First-principles data

Q: What does hybrid DFT (HSE06) give for Mg2Zn2Se3Te (space group Cm)?
A: The calculated E_gap is 2.05 eV.

Q: What does hybrid DFT (HSE06) give for RbSnO(AsO4) (space group Pna21)?
A: The calculated E_gap is 4.21 eV.

Q: What does QSGW give for SrYScTe4 (space group P2/m) (+1.6% biaxial strain in the (001) plane)?
A: The calculated E_gap is 1.75 eV.

Q: What does HISS give for Ta2Nb2Ru (space group C2/m)?
A: The calculated E_gap is 0.00 eV.

Q: What does hybrid DFT (HSE06) give for β-GeSe2 (space group P21/c)?
A: The calculated E_gap is 2.44 eV.
In the lab, it shows a band gap of 2.5 eV (crystalline).

Task: estimate the hybrid DFT (HSE06) result for SrZn2F6 (space group C2/m).
Answer: calculated E_gap 6.84 eV

Task: estimate the hybrid DFT (HSE06) result for KCe2Br8 (space group P-1).
Answer: calculated E_gap 0.00 eV

Task: estimate the G0W0@r2SCAN result for FeBr2 (space group P-3m1) (on the r2SCAN+U+rVV10 structure) (remark: by VASP).
Answer: calculated E_gap 1.91 eV

Task: estimate the hybrid DFT (HSE06) result for Cs4ReO5 (space group I4).
Answer: calculated E_gap 1.97 eV

Task: estimate the hybrid DFT (HSE06) result for Pb5SSe3Te (space group R3m).
Answer: calculated E_gap 0.88 eV

Task: estimate the hybrid DFT (HSE06) result for Y5Si3N9 (space group Cmce).
Answer: calculated E_gap 3.02 eV

Task: estimate the DFT (r2SCAN) result for In3TeS3 (space group I-43m).
Answer: calculated E_gap 0.00 eV